Within DFT-PBEsol, MgCaSi (space group P4/nmm, tetragonal) is found to have a volume of the unit cell of 137.0 Å³ and a number of atoms in the cell of 6. phenakite-type BeLi2F4 was studied in rVV10, where its unit cell volume (hexagonal axes) equals 1380 Å³, its number of atoms in the cell equals 126 and its volume per atom equals 10.95 Å³. AgS2 (space group Pnnm, orthorhombic) was studied in DFT (r2SCAN), where its unit cell volume (Z = 2) equals 120.8 Å³. W3TeSe5 (space group Cmc21, orthorhombic) was studied in r2SCAN+rVV10, where its cell volume V equals 777.2 Å³ and its number of formula units Z equals 4. rock-salt RbH (space group Fm-3m, cubic) was studied in PBE+D4, where its cell volume equals 210.8 Å³ and its number of formula units Z equals 4. Within PET-OMat-S (machine-learned potential), IrCu (space group P-6m2) is found to have a conventional cell volume (2 atoms) of 26.99 Å³. MoZrSiGe (space group Pmmm, orthorhombic) was studied in DFT-PBEsol, where its conventional cell volume (Z = 1) equals 64.89 Å³ and its volume per atom equals 16.22 Å³. Within HSE06+D3(BJ), C32H26N2O4 (space group P-1, triclinic) (remark: doubtful: the cell isn't fully relaxed) is found to have a unit-cell volume of 563.6 Å³ and a number of formula units Z of 1. VW2Si2 (space group P4/mbm, tetragonal) was studied in DFT-PBEsol, where its unit cell volume (Z = 2) equals 137.7 Å³. Within DFT (r2SCAN), IrMnK2O6 (space group Fm-3m, cubic) is found to have a unit cell volume of 452.8 Å³ and a number of formula units Z of 4. Within DFT (r2SCAN), Cr3V2Ti3 (space group Immm, orthorhombic) is found to have a unit cell volume (Z = 2) of 220.9 Å³. Within r2SCAN+rVV10, In4Te2S (space group Pnnm, orthorhombic) is found to have a volume of the unit cell of 845.3 Å³ and a number of atoms in the cell of 28. GaAgSSe (space group Cc, monoclinic) was studied in DFT-PBEsol, where its volume of the conventional unit cell equals 360.2 Å³ and its number of formula units Z equals 4. Within BLYP, cubic RbBH4 (space group F-43m, cubic) is found to have a conventional cell volume of 368.2 Å³, a number of formula units Z of 4 and a volume per atom of 15.34 Å³. GaInCu2O4 (space group P-3m1, trigonal) was studied in DFT-PBEsol, where its volume of the conventional unit cell equals 98.41 Å³, its number of atoms in the cell equals 8 and its volume per atom equals 12.30 Å³. Zn2Al7 (space group P-31m) was studied in DFT-PBEsol, where its unit cell volume equals 142.5 Å³, its number of formula units Z equals 1 and its volume per atom equals 15.83 Å³. Within DFT (r2SCAN), Pt2Pd3La (space group Cmmm, orthorhombic) is found to have a unit cell volume of 221.8 Å³ and a number of formula units Z of 2. Within DFT (r2SCAN), Ga15TlAs16 (space group I-43m, cubic) is found to have a cell volume (Z = 2) of 1482 Å³. Y3Se4 (space group Cmmm, orthorhombic) was studied in r2SCAN+rVV10, where its cell volume equals 372.5 Å³ and its number of formula units Z equals 2. Ta17C9N10 (space group C2/m, monoclinic) was studied in DFT (r2SCAN), where its volume of the unit cell equals 805.7 Å³ and its number of atoms in the cell equals 72. MgLu3Ba6HO9Br4 (space group Amm2, orthorhombic) was studied in HSEsol, where its unit cell volume equals 931.7 Å³, its number of formula units Z equals 2 and its volume per atom equals 19.41 Å³. Within DFT-PBEsol, MgCrF6 (space group P312) is found to have a volume of the unit cell of 90.48 Å³ and a number of formula units Z of 1. Zn2La3Sr (space group P4/mmm, tetragonal) was studied in DFT (r2SCAN), where its unit cell volume (Z = 1) equals 198.4 Å³. CuPS (space group Cc, monoclinic) was studied in HSEsol, where its conventional cell volume equals 405.6 Å³ and its number of atoms in the cell equals 24. SnIBr (space group Pnma) was studied in r2SCAN+rVV10, where its unit cell volume (Z = 4) equals 402.2 Å³. Within MACE-MPA-0 (machine-learned potential), Be3Mg2Se4Te (space group Imm2, orthorhombic) is found to have a unit cell volume of 441.4 Å³, a number of formula units Z of 2 and a volume per atom of 22.07 Å³. Ni2Co4WTi (space group Pmm2, orthorhombic) was studied in DFT (r2SCAN) (remark: doubtful), where its volume of the conventional unit cell (8 atoms) equals 91.16 Å³ and its volume per atom equals 11.39 Å³. Within DFT (r2SCAN), Zn2HgCdS4 (space group I-42m, tetragonal) is found to have a cell volume of 359.8 Å³ and a number of formula units Z of 2. BiCrTe2 (space group R-3m, rhombohedral) was studied in DFT (r2SCAN), where its unit cell volume (hexagonal axes) equals 360.8 Å³ and its number of formula units Z equals 3. WSSe (space group R3m) was studied in DFT (LDA), where its cell volume V (hexagonal axes) equals 163.3 Å³ and its number of formula units Z equals 3. Within DFT-PBE, bcc Nb is found to have a conventional cell volume (2 atoms) of 36.17 Å³. Within MACE-MPA-0 (machine-learned potential), ordered Sn0.5Ge0.5Se (space group P4/mmm, tetragonal) is found to have a volume of the conventional unit cell of 100.6 Å³, a number of atoms in the cell of 4 and a volume per atom of 25.16 Å³.